Computed values

formula  space group  theory  c<sub>44</sub> [GPa]  ν (Hill average)  Vickers hardness (empirical model) [GPa]  aggregate compressional wave velocity V<sub>P</sub> [km/s]  transverse wave speed c<sub>T</sub> in a polycrystalline solid [km/s]  Θ<sub>D</sub> (elastic) [K]
Si<sub>3</sub>C<sub>2</sub>Ge  I-4m2, No. 119  PET-MAD-S 1.6 (machine-learned potential)  115.7  0.253  14.58  8.744  5.029  705.2